{"formula": "YNbO4", "sg": "I41/amd", "xc": "r2SCAN", "energy above the convex hull [meV atom⁻¹]": 121, "atomization energy per atom [eV atom⁻¹]": 6.99, "mass density [g cm⁻³]": 4.67, "observed": "YNbO4 (β-fergusonite, C2/c): density = 5.57 g/cm³ (calculated from cell)"}
{"formula": "CsRb2SbCl6", "sg": "No. 146", "xc": "r²SCAN+rVV10", "energy above the convex hull [meV atom⁻¹]": 61, "atomization energy per atom [eV atom⁻¹]": 3.13, "mass density [g cm⁻³]": 2.88, "DFT+SOC formation energy [eV atom⁻¹]": -1.811}
{"formula": "AgRhS2", "sg": "No. 166", "xc": "r2SCAN", "energy above the convex hull [meV atom⁻¹]": 0.0, "atomization energy per atom [eV atom⁻¹]": 4.02, "mass density [g cm⁻³]": 5.90}
{"formula": "K5AsS4Cl2", "sg": "No. 38", "xc": "r²SCAN+rVV10", "energy above the convex hull [meV atom⁻¹]": 60, "atomization energy per atom [eV atom⁻¹]": 3.29, "mass density [g cm⁻³]": 2.13}
{"formula": "V3(P2O7)2", "sg": "No. 2", "xc": "r²SCAN+U+rVV10", "energy above the convex hull [meV atom⁻¹]": 94, "mass density [g cm⁻³]": 3.52}
{"formula": "RbGeSbTe3", "sg": "No. 11", "xc": "r²SCAN+rVV10", "energy above the convex hull [meV atom⁻¹]": 17, "atomization energy per atom [eV atom⁻¹]": 2.96, "mass density [g cm⁻³]": 5.10, "DFT+SOC formation energy [eV atom⁻¹]": -0.415}
{"formula": "RbK2RhCl6", "sg": "No. 59", "xc": "r²SCAN+rVV10", "energy above the convex hull [meV atom⁻¹]": 66, "atomization energy per atom [eV atom⁻¹]": 3.36, "mass density [g cm⁻³]": 2.57}
{"formula": "Sr2U(SeH)Se4", "sg": "No. 36", "xc": "r²SCAN+rVV10", "energy above the convex hull [meV atom⁻¹]": 42, "atomization energy per atom [eV atom⁻¹]": 4.42, "mass density [g cm⁻³]": 5.74, "DFT+SOC formation energy [eV atom⁻¹]": -1.567}
{"formula": "BeSnCl4", "sg": "No. 31", "xc": "r²SCAN+rVV10", "energy above the convex hull [meV atom⁻¹]": 41, "atomization energy per atom [eV atom⁻¹]": 3.52, "mass density [g cm⁻³]": 2.95, "DFT+SOC formation energy [eV atom⁻¹]": -1.416}
{"formula": "TlEu(SO4)2", "sg": "P2/c", "xc": "r2SCAN", "energy above the convex hull [meV atom⁻¹]": 0.0, "atomization energy per atom [eV atom⁻¹]": 4.66, "mass density [g cm⁻³]": 5.05, "DFT+SOC formation energy [eV atom⁻¹]": -1.907}
{"formula": "Y2CI2", "sg": "No. 164", "xc": "r²SCAN+rVV10", "energy above the convex hull [meV atom⁻¹]": 0.0, "atomization energy per atom [eV atom⁻¹]": 5.07, "mass density [g cm⁻³]": 5.46, "DFT+SOC formation energy [eV atom⁻¹]": -1.196}
{"formula": "C14H20CuN10O8", "sg": "No. 2", "xc": "r²SCAN+rVV10", "energy above the convex hull [meV atom⁻¹]": 385, "atomization energy per atom [eV atom⁻¹]": 4.51, "mass density [g cm⁻³]": 1.79}
{"formula": "Cs4CdSb2", "sg": "No. 166", "xc": "r²SCAN+rVV10", "energy above the convex hull [meV atom⁻¹]": 0.0, "atomization energy per atom [eV atom⁻¹]": 2.00, "mass density [g cm⁻³]": 3.89, "DFT+SOC formation energy [eV atom⁻¹]": -0.574}
{"formula": "K3NaMo2O8", "sg": "No. 15", "xc": "r2SCAN", "energy above the convex hull [meV atom⁻¹]": 1, "atomization energy per atom [eV atom⁻¹]": 4.96, "mass density [g cm⁻³]": 3.22}
{"formula": "C18H8B2N4S4", "sg": "P-1", "xc": "r²SCAN+rVV10", "energy above the convex hull [meV atom⁻¹]": 424, "atomization energy per atom [eV atom⁻¹]": 5.45, "mass density [g cm⁻³]": 1.59}
{"formula": "α-manganese sesquioxide", "sg": "No. 61", "xc": "r²SCAN+U", "energy above the convex hull [meV atom⁻¹]": 0.0, "mass density [g cm⁻³]": 4.94, "observed": "density = 4.89 g/cm³ (α, 298 K)"}